First-principles data

compound & symmetry & case & method & result \\
\hline
tetragonal In2Ba3O6 & #139 & - & DFT-r2SCAN & lowest optical phonon frequency at Γ (imaginary shown as negative) 59.92 1/cm; mean electronic dielectric constant ε∞ 4.239; directionally averaged long-wavelength refractive index 2.059 \\
orthorhombic Ir4Ti3HfY2 & #21 & under uniaxial strain of -0.8% in the [100] direction & DFT-PBEsol & lowest optical phonon frequency at Γ (imaginary shown as negative) 68.95 1/cm \\
tetragonal TlCs4Cl5 & #79 & under uniaxial strain of +2.4% in the [100] direction & DFT-PBEsol & lowest optical phonon frequency at Γ (imaginary shown as negative) 32.85 1/cm; mean electronic dielectric constant ε∞ 2.762; directionally averaged long-wavelength refractive index 1.662 \\
monoclinic Al3Ga2S8 & #12 & - & MACE-MPA-0 (machine-learned potential) & lowest optical phonon frequency at Γ (imaginary shown as negative) 84.88 1/cm \\
trigonal Al4GaBP6 & #156 & - & DFT-PBEsol & lowest optical phonon frequency at Γ (imaginary shown as negative) 57.99 1/cm \\
CoNi2Ga3 & P4/mmm & at 8 GPa & DFT-HSE06 & lowest optical phonon frequency at Γ (imaginary shown as negative) 116.5 1/cm \\
trigonal TlMgO6Br & #149 & - & vdW-DF-cx & lowest optical phonon frequency at Γ (imaginary shown as negative) 46.78 1/cm \\
rhombohedral WNb3S8 & #160 & - & rVV10 & lowest optical phonon frequency at Γ (imaginary shown as negative) 79.08 1/cm \\
orthorhombic Cu3La4Ge & #25 & ε_biax = +0.8% in the (001) plane & PET-MAD-S 1.6 (machine-learned potential) & lowest optical phonon frequency at Γ (imaginary shown as negative) 41.79 1/cm \\
tetragonal CuAu3 & #139 & (100) plane strained biaxially by +2.4%, remaining dimensions unchanged & PET-OMAD-S (machine-learned potential) & lowest optical phonon frequency at Γ (imaginary shown as negative) 66.87 1/cm \\
monoclinic ZnBe3SeTe3 & #6 & ε_biax = +2% in the (100) plane & PET-OMAD-S (machine-learned potential) & lowest optical phonon frequency at Γ (imaginary shown as negative) 52.86 1/cm \\
rhombohedral AlCoBa2 & #160 & - & PET-OMat-S (machine-learned potential) & lowest optical phonon frequency at Γ (imaginary shown as negative) 41.80 1/cm \\
CaAuCu & Imm2 & - & DFT-HSE06 & lowest optical phonon frequency at Γ (imaginary shown as negative) 58.95 1/cm \\
monoclinic Al2NaS3I & #8 & - & DFT-r2SCAN & lowest optical phonon frequency at Γ (imaginary shown as negative) 38.97 1/cm; mean electronic dielectric constant ε∞ 3.700; directionally averaged long-wavelength refractive index 1.924 \\
tetragonal AuIn3Sb4 & #123 & - & PET-MAD-S 1.6 (machine-learned potential) & lowest optical phonon frequency at Γ (imaginary shown as negative) 15.98 1/cm \\
V5Ni & P2/m & - & DFT-r2SCAN & lowest optical phonon frequency at Γ (imaginary shown as negative) 143.6 1/cm \\